Simulation summary

- wurtzite zinc sulfide [P6₃mc, hexagonal]: r²SCAN unit cell volume 78.28 Å³, number of formula units Z 2